According to DFT (r2SCAN), a H_i center in BiAlMg14 [P-6m2] has a change in cell volume induced by one extra hydrogen atom of 3.3 Å3 and a change in total magnetic moment of the cell on adding one H atom of 0.00 Bohr magnetons.